LuAlO3 (Pnma) by r²SCAN → highest LO frequency of the IR-active modes 758 cm-1
Mg3 O4 V1 (P2/c) by r²SCAN+U and HSE06 → highest LO frequency of the IR-active modes 705 cm-1
Ge1 Ni1 O3 (R-3) by r²SCAN+U and HSE06 → highest LO frequency of the IR-active modes 728 cm-1
F6 Mo1 Sr1 (R-3) by r²SCAN+U and HSE06 → highest LO frequency of the IR-active modes 648 cm-1
Mg3 O6 Te1 (R3) by r²SCAN → highest LO frequency of the IR-active modes 771 cm-1
Ba1 O8 P2 Sn1 (C2/m) by r²SCAN → highest LO frequency of the IR-active modes 1202 cm-1
Ba2 La1 O6 Ta1 (R-3) by r²SCAN → highest LO frequency of the IR-active modes 657 cm-1
weberite-type La3NbO7 (Pnma) by r²SCAN → highest LO frequency of the IR-active modes 819 cm-1
CaZn(CO3)2 (R-3) by r²SCAN → highest LO frequency of the IR-active modes 1568 cm-1
Cl1 O3 Se1 Tm1 (Pnma) by r²SCAN → highest LO frequency of the IR-active modes 913 cm-1
Bi6 O20 P4 Sr1 (P-1) by r²SCAN → highest LO frequency of the IR-active modes 1116 cm-1
Na2WO4 (Fd-3m) by r²SCAN → highest LO frequency of the IR-active modes 905 cm-1
Bi2O2(SeO4) (Ccce) by r²SCAN → highest LO frequency of the IR-active modes 924 cm-1
MnTiSnO6 (P42nm) by r²SCAN+U and HSE06 → highest LO frequency of the IR-active modes 792 cm-1
BiSb3Te6 (Cm) by r²SCAN and r²SCAN+rVV10 → highest LO frequency of the IR-active modes 168 cm-1
MnGe(SO4)3 (R3c) by r²SCAN+U and HSE06 → highest LO frequency of the IR-active modes 1324 cm-1
CsNdZnTe3 (Cmcm) by r²SCAN and r²SCAN+rVV10 → highest LO frequency of the IR-active modes 193 cm-1
Co1 La1 O6 Se1 (P312) by r²SCAN+U → highest LO frequency of the IR-active modes 743 cm-1
Ba4 Hf3 S10 (I4/mmm) by r²SCAN and r²SCAN+rVV10 → highest LO frequency of the IR-active modes 421 cm-1
A-site-ordered spinel CuInCr4S8 by r²SCAN and PBEsol+U → highest LO frequency of the IR-active modes 391 cm-1
In6 Mo1 O12 (R-3) by r²SCAN → highest LO frequency of the IR-active modes 695 cm-1
K4Na2TeO6 (P21/c) by r²SCAN → highest LO frequency of the IR-active modes 630 cm-1
Al3 Ca1 O7 Y1 (Cmm2) by r²SCAN (remark: has imaginary modes) → highest LO frequency of the IR-active modes 968 cm-1
F1 K2 O3 P1 (Pnma) by r²SCAN → highest LO frequency of the IR-active modes 1231 cm-1